Calculated properties

monoclinic LiSeO$_2$F (P2$_1$/m) | vdW-DF-cx | volume of the unit cell 135.4 Å³ | number of atoms in the cell 10
epsilon-zirconium dihydride | r²SCAN | volume of the unit cell (6 atoms) 54.96 Å³ | volume per atom 9.160 Å³
Ba3CaCe4P8 (R-3m) | r²SCAN | volume of the unit cell (hexagonal axes, 48 atoms) 1348 Å³
NaCa<sub>2</sub>AsO (P4/mmm, No. 123) | MACE-MPA-0+D3(BJ) (machine-learned potential) | volume of the unit cell (5 atoms) 95.88 Å³
orthorhombic WO$_2$ (tungsten dioxide) (Pbcn) | r²SCAN+U | volume of the unit cell 139.8 Å³ | number of atoms in the cell 12
orthorhombic CdUO$_4$ (Cmmm) | HSE06 | volume of the unit cell 170.4 Å³ | number of formula units Z 2 | volume per atom 14.20 Å³
monoclinic HfSiGe$_2$O$_8$ (P2/m) | PET-OMat-S (machine-learned potential) | volume of the unit cell (12 atoms) 120.3 Å³
tetragonal VLiK$_2$O$_4$ (I$\bar{4}$) | r²SCAN | volume of the unit cell (16 atoms) 239.8 Å³
rhombohedral Ga$_4$As$_3$ (R$\bar{3}$m) | PBEsol | volume of the unit cell (hexagonal axes) 396.5 Å³ | number of atoms in the cell 21
trigonal Ge$_2$SnS$_3$Se$_3$ (P3m1) | rev-vdW-DF2 | volume of the unit cell (Z = 1) 202.3 Å³ | volume per atom 22.48 Å³
orthorhombic Al$_3$Ga$_2$N$_4$As (Imm2) | r²SCAN | volume of the unit cell 254.9 Å³ | number of formula units Z 2
BaCaMg2 (P4/mmm) | MACE-MPA-0 (machine-learned potential) | volume of the unit cell 145.3 Å³ | number of formula units Z 1